Calculations on NaC₂N₃ (space group Pnma) with DFT (r2SCAN) yield a unit cell volume (Z = 4) of 324.8 Å³.